Computed values

| Formula | Space group | Theory | Result |
|---|---|---|---|
| sodium aluminum molybdate (NaAlMo2O8) | P-3m1 | HSE | unit cell volume 170.3 Å³; number of atoms in the cell 12; volume per atom 14.19 Å³ |
| AlFe2Ti | Fm-3m | r²SCAN | unit cell volume (Z = 4) 197.9 Å³ |
| Ir5PtSnTi | P4/mmm | r²SCAN | unit cell volume 119.9 Å³; number of atoms in the cell 8 |
| AuIn6Sr | P4/mmm | r²SCAN | unit cell volume 215.5 Å³; number of atoms in the cell 8 |
| cubic perovskite O3SrTa | - | GGA-PBE | unit cell volume (Z = 1) 67.05 Å³ |
| AgBaSe2 | P4/mmm | r2SCAN+rVV10 | unit cell volume 115.8 Å³; number of formula units Z 1 |
| Cl6MgTi | R-3 | GGA-PBEsol | unit cell volume (hexagonal axes) 527.5 Å³; number of atoms in the cell 24 |
| Cs3La3O8Pu | R-3m | r²SCAN | unit cell volume (hexagonal axes, 45 atoms) 990.5 Å³ |
| KPaO3 | Pm-3m | r²SCAN | unit cell volume 82.65 Å³; number of atoms in the cell 5 |
| AsBaFSe2 | P-1 | r2SCAN+rVV10 | unit cell volume (20 atoms) 519.4 Å³ |
| ScSnS2Cl | Pnma | GGA-PBE | unit cell volume 511.4 Å³; number of atoms in the cell 20; volume per atom 25.57 Å³ |
| cubic lanthanum aluminate | - | GGA-PBEsol | unit cell volume 53.63 Å³; number of atoms in the cell 5 |
| NiO2Zn | Pmmm | GGA-PBEsol | unit cell volume (Z = 1) 36.86 Å³; volume per atom 9.216 Å³ |
| ThCr2Si2-type As2LaPd2 | - | r2SCAN+D4 | unit cell volume (10 atoms) 193.8 Å³; volume per atom 19.38 Å³ |
| Co5Ir | P4/mmm | MACE-MPA-0 (machine-learned potential) | unit cell volume (6 atoms) 69.89 Å³ |
| Al5Nb | P6322 | MACE-MPA-0 (machine-learned potential) | unit cell volume 190.3 Å³; number of formula units Z 2 |
| indium monotelluride (InTe) | Pnnm | PET-OMAD-S (machine-learned potential) | unit cell volume 115.9 Å³; number of atoms in the cell 4 |
| B19 IrW | Pmma | PET-MAD-S 1.6 (machine-learned potential) | unit cell volume (Z = 2) 59.72 Å³; volume per atom 14.93 Å³ |
| NaAlGe | P4/nmm | r²SCAN | unit cell volume 127.0 Å³; number of atoms in the cell 6; volume per atom 21.16 Å³ |
| Mg3Y | Pm-3m | PET-OMat-S (machine-learned potential) | unit cell volume (4 atoms) 101.1 Å³ |
| Ga2GeSb2Se7 | P3m1 | rVV10 | unit cell volume (Z = 1) 302.2 Å³ |
| Ca3CoO6Sc | R-3c | PBE+U | unit cell volume (hexagonal axes, Z = 6) 780.1 Å³ |
| AsGa3InSb3 | Amm2 | r²SCAN | unit cell volume (16 atoms) 460.2 Å³ |
| C16H16O2S | P-1 | r2SCAN+rVV10 | unit cell volume (Z = 2) 641.9 Å³ |
| BaGeS3 | P21/c | r2SCAN+rVV10 | unit cell volume (40 atoms) 1060 Å³ |
| SbTeSe4 | P2/m | r2SCAN+D3(BJ) | unit cell volume 161.1 Å³; number of atoms in the cell 6 |
| VNi2Si3 | Ibam | r²SCAN | unit cell volume (Z = 4) 318.1 Å³ |
| ZnSe | P3m1 | SevenNet-l3i5 (machine-learned potential) | unit cell volume 378.6 Å³; number of atoms in the cell 16; volume per atom 23.66 Å³ |
| pyrite iridium oxide | - | GGA-PBEsol | unit cell volume 115.4 Å³; number of formula units Z 4 |
| CCl2Ho2 | R-3m | HSE06+D3 | unit cell volume (hexagonal axes, 15 atoms) 307.3 Å³ |
| wurtzite beryllium selenide | - | WC | unit cell volume 68.05 Å³; number of formula units Z 2 |
| Pb3HgS4 | P3m1 | PET-OMat-S (machine-learned potential) | unit cell volume (Z = 1) 267.3 Å³ |